DFT results

crystal & space group & theory & result \\
\hline
FeSiP$_3$O$_{11}$ & R$\bar{3}$c & r2SCAN+U & specific heat at constant volume at 298 K 0.689 J/(g K) \\
TaZrTi$_2$N$_4$ & Pmm2 & SCAN & theoretical band-gap energy 0.00 eV \\
In$_5$Ge$_3$ & P2$_1$/c & DFT (r2SCAN) & volumetric mass density 6.43 g/cc; E$_{coh}$ 2.93 eV atom⁻¹; density of states at the Fermi energy 0.32 per eV per atom \\
MgAuInS$_2$ & P3 & r2SCAN+rVV10 & mean atomic volume 20.1 Å3/atom \\
CrMnAl$_2$ & P4mm & DFT (r2SCAN) & imaginary part of the dielectric constant due to interband transitions at 3 eV 21; imaginary part of the dielectric constant due to interband transitions at 5 eV 9.9 \\
TiPd$_3$Au & P$\bar{1}$ & DFT (r2SCAN) & principal component of the electric field gradient at the titanium site -1.29 ×10²¹ V/m²; asymmetry parameter η of the Ti EFG tensor 0.53; Ti NQCC (absolute value) 7.71 MHz; frequency of the uppermost Ti NQR line 1.60 MHz \\
LiTl$_2$CrCl$_6$ & P$\bar{3}$m1 & r2SCAN+U+rVV10 shifted to the HSE06 gap & n$_o$(589 nm) 2.05; refractive index n in the crystallographic c direction at λ = 589 nm 2.02 \\
SrAcCu$_2$F$_8$ & I$\bar{4}$ & hybrid DFT (HSE06) & theoretical energy gap for one spin direction 5.78 eV \\